Computed values

| Formula | Space group | System | Method | Work function φ [eV] |
|---|---|---|---|---|
| Ag4Mg2Ba (110) | I4/mmm | outermost layer Ag, subsurface 2 Mg | DFT (r2SCAN) | 3.92 |
| Nb2Zr3N5 (100) | C2/m | 4.6 Å film | r²SCAN+D3(BJ)-ATM+SOC | 4.33 |
| Sn6CuAu3Pd2 (110) | C2/m | 12.3 Å film | DFT (r2SCAN) | 4.45 |
| CoFeAs (10-10) | P-62m | outermost layer Fe, subsurface As | DFT (r2SCAN) | 4.42 |
| RhZn5 | Immm | (001) surface, ending in 2 Zn over RhZn | DFT (r2SCAN) | 4.38 |
| In4Sb3Se (110) | I-42m | outermost layer In2Sb2, subsurface In2SbSe | r²SCAN+rVV10 | 4.09 |
| Ni4GdP2 (100) | P42/mnm | outermost layer Ni, subsurface Ni and P | DFT (r2SCAN) | 4.78 |
| Zn3Hf (132) | Cmcm | - | DFT (r2SCAN) | 4.52 |
| Ga5Pd (110) | I4/mcm | outermost layer Ga, subsurface PdGa | DFT (r2SCAN) | 4.14 |
| Y2IrNi | Amm2 | (010) surface, 11.6 Å film | TM | 3.48 |
| AlPtMn (10-11) | P63/mmc | outermost layer Al, subsurface Pt | DFT (r2SCAN) | 4.36 |
| Sc3Pt2Au | P4/mmm | (110) surface, ending in Sc3Pt2Au over Sc3Pt2Au | DFT (r2SCAN) | 3.59 |
| trimanganese silicide (010) | Pmmn | outermost layer a half layer of Mn, subsurface MnSi | DFT (r2SCAN) | 3.93 |
| Pd2Nb (010) | Immm | 7.8 Å film | DFT (r2SCAN) | 4.35 |
| Bi2LaLi (001) | P4/nmm | outermost layer La, subsurface Bi | r²SCAN+rVV10 | 2.45 |
| Tl9Ir4Nd11 (110) | Cmmm | - | DFT (r2SCAN) | 3.08 |
| Li2CuGa2 | R-3m | (01-12) surface | DFT (r2SCAN) | 3.28 |
| VTi3C3 (110) | Cmcm | outermost layer a half layer of TiC, subsurface TiC | DFT (r2SCAN) | 3.58 |
| Pd4Y5Si6 (100) | Immm | outermost layer Pd4Y5Si6, subsurface Pd4Y5Si6 | DFT (r2SCAN) | 3.85 |
| Ga2AuSc2 (100) | P4/mbm | outermost layer Sc, subsurface Ga | DFT (r2SCAN) | 3.71 |
| neptunium tetraboride (110) | P4/mbm | outermost layer B, subsurface 2 B | DFT (r2SCAN) | 4.70 |
| Co4Mn (01-18) | R-3m | - | DFT (r2SCAN) | 4.45 |
| FeMnSi2 (001) | P21 | outermost layer MnSi, subsurface MnSi | DFT (r2SCAN) | 4.32 |
| Ta2CrO6 (001) | P42/mnm | outermost layer a half layer of CrO2, subsurface TaO2 | DFT (r2SCAN) | 4.16 |
| CoNi | R-3m | (0001) surface, 8.0 Å film | vdW-DF-C09 | 5.02 |
| Rh3RuLa2P4 (112) | P-4m2 | outermost layer Rh, subsurface P | DFT (r2SCAN) | 3.87 |
| ScMgPt2Ga4 | Amm2 | (001) surface, ending in Sc over 2 Ga | DFT (r2SCAN) | 3.46 |
| CuPd3Zr2 (100) | P4mm | outermost layer ZrPdCu, subsurface ZrPd2 | DFT (r2SCAN) | 3.79 |
| AlRuTi4N2 (11-20) | P-6m2 | 4.4 Å film | r²SCAN+SOC | 3.70 |
| Ru2CaGeP (101) | I4mm | outermost layer P, subsurface Ru | DFT (r2SCAN) | 4.47 |
| Pt3Co8 (31-2) | C2/m | - | DFT (r2SCAN) | 5.02 |
| Co2FeGa | Fm-3m | (210) surface | DFT (r2SCAN) | 4.33 |